r²SCAN+rVV10 run on CdIn2Se4 [I-42m], at a temperature of 600 K finished: lattice thermal conductivity (a) = 2.2 W/(m K), lattice thermal conductivity (b) = 2.2 W/(m K), lattice thermal conductivity (c) = 1.5 W/(m K)